Computed values

Q: What does DFT-r2SCAN give for tetragonal Pt7InP2 in I4/mmm?
A: The 3p orbital population per P atom (occupied states) is 3.5 and the P 3p-band center vs. E_F (occupied states) is -6.68 eV.

Q: What does r2SCAN+rVV10 give for Ca2La4Sb3N2 in I4/mmm?
A: The 5d orbital population per La atom (occupied states) is 1.8, the La 5d-band center vs. E_F (occupied states) is -2.64 eV, the 4f orbital population per La atom (occupied states) is 0.2, the La 4f-band center vs. E_F (occupied states) is -2.05 eV, the 5s orbital population per Sb atom (occupied states) is 1.6 and the Sb 5s-band center vs. E_F (occupied states) is -9.03 eV.

Q: What does DFT-r2SCAN give for tetragonal Y4CAsS2 in I4/mmm?
A: The 4d orbital population per Y atom (occupied states) is 2.0, the 2p orbital population per C atom (occupied states) is 3.4, the C 2p-band center vs. E_F (occupied states) is -1.81 eV, the 4s orbital population per As atom (occupied states) is 1.5, the As 4s-band center vs. E_F (occupied states) is -11.04 eV and the 4p orbital population per As atom (occupied states) is 4.0.

Q: What does r2SCAN+rVV10 give for monoclinic Eu2GaI in P21/m?
A: The 4p orbital population per Ga atom (occupied states) is 2.2, the Ga 4p-band center vs. E_F (occupied states) is -1.63 eV, the 5p orbital population per I atom (occupied states) is 5.1 and the I 5p-band center vs. E_F (occupied states) is -5.16 eV.

Q: What does r2SCAN+U give for monoclinic EuAmZrVO6 in Cm?
A: The 2p orbital population per O atom (occupied states) is 4.9 and the O 2p-band center vs. E_F (occupied states) is -4.72 eV.

Q: What does DFT-r2SCAN give for tetragonal CaCo2As2 in I4/mmm?
A: The 3d orbital population per Co atom (occupied states) is 8.0, the Co 3d-band center vs. E_F (occupied states) is -1.93 eV, the 4s orbital population per As atom (occupied states) is 1.7, the As 4s-band center vs. E_F (occupied states) is -12.17 eV, the 4p orbital population per As atom (occupied states) is 4.0 and the As 4p-band center vs. E_F (occupied states) is -4.47 eV.

Task: estimate the DFT-r2SCAN result for orthorhombic Ba2Pd8P in Amm2.
Answer: 5p orbital population per Ba atom (occupied states) 6.0, Ba 5p-band center vs. E_F (occupied states) -12.90 eV, 4d orbital population per Pd atom (occupied states) 9.4, Pd 4d-band center vs. E_F (occupied states) -2.56 eV, 3p orbital population per P atom (occupied states) 3.6 and P 3p-band center vs. E_F (occupied states) -4.40 eV

Task: estimate the r2SCAN+rVV10 result for Ba7B4S13 in C2/c.
Answer: 5p orbital population per Ba atom (occupied states) 6.0, occupied Ba 5p band centre relative to the VBM -11.73 eV, 2p orbital population per B atom (occupied states) 2.3, 3p orbital population per S atom (occupied states) 4.9 and occupied S 3p band centre relative to the VBM -1.72 eV

Task: estimate the DFT-r2SCAN result for cubic CoAl2S4 in Fd-3m.
Answer: 3d orbital population per Co atom (occupied states) 7.4, occupied Co 3d band centre relative to the VBM -2.38 eV, 3p orbital population per Al atom (occupied states) 1.7, 3p orbital population per S atom (occupied states) 4.8 and occupied S 3p band centre relative to the VBM -3.04 eV

Task: estimate the DFT-r2SCAN result for monoclinic Ag5TeO4 in C2/m.
Answer: 2p orbital population per O atom (occupied states) 4.9 and O 2p-band center vs. E_F (occupied states) -4.56 eV

Q: What does DFT-r2SCAN give for MgNi2Si in P63/mmc?
A: The 3d orbital population per Ni atom (occupied states) is 9.0, the Ni 3d-band center vs. E_F (occupied states) is -2.09 eV, the 3p orbital population per Si atom (occupied states) is 3.3 and the Si 3p-band center vs. E_F (occupied states) is -4.08 eV.

Q: What does DFT-r2SCAN give for tetragonal Ba5Tm8Zn4O21 in I4/m?
A: The 2p orbital population per O atom (occupied states) is 5.1 and the occupied O 2p band centre relative to the VBM is -1.99 eV.